Crystal, Space group, Theory, Interband imaginary permittivity ε″ at 3 eV, Interband imaginary permittivity ε″ at 5 eV
Rh2Ir3S8, C2/m, r2SCAN meta-GGA, 15, 7.0